Computed values

## barium strontium molybdenum oxide (Ba3SrMo4O16) (P1)
r²SCAN results
electrons per atom (filled shells, Ba 5p): 5.9
band centre from the valence band top (filled shells, Ba 5p): -9.62 eV
electrons per atom (filled shells, Mo 4d): 3.4
band centre from the valence band top (filled shells, Mo 4d): -3.35 eV
electrons per atom (filled shells, O 2p): 4.9
band centre from the valence band top (filled shells, O 2p): -1.66 eV

## Ba3YZr2O9 (P-3m1)
r²SCAN results
electrons per atom (filled shells, Ba 5p): 5.9
band centre from the Fermi level (filled shells, Ba 5p): -10.78 eV
electrons per atom (filled shells, Y 4d): 1.3
band centre from the Fermi level (filled shells, Y 4d): -2.07 eV
electrons per atom (filled shells, Zr 4d): 1.8
band centre from the Fermi level (filled shells, Zr 4d): -2.53 eV

## Ca-In compound Ca3In11 (Immm)
r²SCAN results
electrons per atom (filled shells, In 5s): 1.2
band centre from the Fermi level (filled shells, In 5s): -5.54 eV
electrons per atom (filled shells, In 5p): 2.2
band centre from the Fermi level (filled shells, In 5p): -3.17 eV

## yttrium zinc germanide (Y2ZnGe) (P21/m)
r²SCAN results
electrons per atom (filled shells, Y 4d): 2.1
band centre from the Fermi level (filled shells, Y 4d): -1.60 eV
electrons per atom (filled shells, Zn 3d): 9.9
band centre from the Fermi level (filled shells, Zn 3d): -7.12 eV
electrons per atom (filled shells, Ge 4s): 1.4
band centre from the Fermi level (filled shells, Ge 4s): -8.51 eV

## VNiP (Pnma)
r²SCAN results
electrons per atom (filled shells, V 3d): 4.1
band centre from the Fermi level (filled shells, V 3d): -2.23 eV
electrons per atom (filled shells, Ni 3d): 8.8
band centre from the Fermi level (filled shells, Ni 3d): -2.92 eV
electrons per atom (filled shells, P 3p): 3.9
band centre from the Fermi level (filled shells, P 3p): -5.64 eV

## Ti-Pd-Al compound TiPd12Al3 (P4/mmm)
r²SCAN results
electrons per atom (filled shells, Ti 3d): 2.7
band centre from the Fermi level (filled shells, Ti 3d): -2.45 eV
electrons per atom (filled shells, Pd 4d): 9.3
band centre from the Fermi level (filled shells, Pd 4d): -2.90 eV
electrons per atom (filled shells, Al 3p): 1.9
band centre from the Fermi level (filled shells, Al 3p): -3.89 eV

## Ba7Hf(BO3)6 (R-3)
r²SCAN results
electrons per atom (filled shells, O 2p): 5.1
band centre from the valence band top (filled shells, O 2p): -2.35 eV

## potassium strontium uranium selenide (K3Sr2USe6) (C2/m)
r2SCAN+rVV10 results
electrons per atom (filled shells, K 3p): 6.0
band centre from the valence band top (filled shells, K 3p): -13.02 eV
electrons per atom (filled shells, U 6d): 2.6
electrons per atom (filled shells, U 5f): 2.8
band centre from the valence band top (filled shells, U 5f): -0.53 eV
electrons per atom (filled shells, Se 4p): 5.0